PET-MAD-S 1.6 (machine-learned potential) predicts that CaPbAl4Te8 in P422, no. 89 has a unit-cell volume of 451.8 Å³ and a number of atoms in the cell of 14.

SevenNet-l3i5 (machine-learned potential) gives MoCo3Al2 in P4/mmm, no. 123 a unit-cell volume of 74.13 Å³ and a number of formula units Z of 1.

r2SCAN meta-GGA gives SiSn in Cm, no. 8 a unit-cell volume of 346.9 Å³ and a number of formula units Z of 8.

DFT (PBEsol) gives BaBi2Sc2S7 in R32, no. 155 a unit-cell volume (hexagonal axes, 36 atoms) of 1274 Å³ and a volume per atom of 35.40 Å³.

r2SCAN meta-GGA predicts that Sr3N2 in R-3c has a unit-cell volume (hexagonal axes) of 675.9 Å³, a number of formula units Z of 6 and a volume per atom of 22.53 Å³.

PET-OMat-S (machine-learned potential) predicts that HfSi2 in Fddd, no. 70 has a unit-cell volume (24 atoms) of 390.5 Å³.

r2SCAN+U+rVV10 predicts that V2O5 in P2_1/m, no. 11 has a unit-cell volume of 340.8 Å³, a number of formula units Z of 4 and a volume per atom of 12.17 Å³.

r2SCAN+rVV10 gives orthorhombic LuNiO3 a unit-cell volume (20 atoms) of 202.0 Å³.

vdW-DF2 gives ZrIr2Ga in P4/mmm, no. 123 a unit-cell volume of 69.72 Å³ and a number of atoms in the cell of 4.

r2SCAN meta-GGA predicts that LiErSe2 in R-3m, no. 166 has a unit-cell volume (hexagonal axes, 12 atoms) of 271.4 Å³ and a volume per atom of 22.62 Å³.

r2SCAN meta-GGA gives ZrSn3O8 in Pmmm, no. 47 a unit-cell volume (Z = 1) of 147.7 Å³ and a volume per atom of 12.31 Å³.

DFT (PBE) gives Pb5SeTe4 in C2/m a unit-cell volume of 685.2 Å³ and a number of formula units Z of 2.

DFT (PBE) predicts that Be2Ge in Fm-3m, no. 225 has a unit-cell volume (Z = 4) of 156.9 Å³.

r2SCAN+D4 predicts that CuGeSe2Br in P2_1/m, no. 11 has a unit-cell volume of 253.5 Å³, a number of atoms in the cell of 10 and a volume per atom of 25.35 Å³.

DFT-LDA predicts that MnAsSe4 in P-1, no. 2 has a unit-cell volume of 124.2 Å³ and a number of atoms in the cell of 6.

DFT (PBE) predicts that CsHoCdTe3 in Cmcm, no. 63 has a unit-cell volume of 934.8 Å³, a number of formula units Z of 4 and a volume per atom of 38.95 Å³.

HSE06 hybrid DFT predicts that BaTaO3 in Pm-3m, no. 221 has a unit-cell volume (5 atoms) of 67.97 Å³.

DFT (PBEsol) gives B7NAs6 in R3, no. 146 a unit-cell volume (hexagonal axes, Z = 3) of 512.3 Å³ and a volume per atom of 12.20 Å³.

PBE0 predicts that CuAl2O4 in Fd-3m has a unit-cell volume of 527.5 Å³ and a number of atoms in the cell of 56.

r2SCAN meta-GGA predicts that SrGa2Te4 in I422, no. 97 has a unit-cell volume (Z = 2) of 469.3 Å³.

DFT (PBEsol) gives LaY3Cu4S4Te4 in P1, no. 1 a unit-cell volume (16 atoms) of 339.6 Å³.

r2SCAN+U gives BaNi4O8 in R-3m a unit-cell volume (hexagonal axes) of 532.4 Å³ and a number of formula units Z of 3.

r2SCAN meta-GGA predicts that BeO in P6_3/mmc, no. 194 has a unit-cell volume (Z = 2) of 33.72 Å³.

HSE06 hybrid DFT predicts that ordered Mg0.25Hg0.25Zn0.5Te in Aem2, no. 39 has a unit-cell volume (32 atoms) of 1012 Å³ and a volume per atom of 31.64 Å³.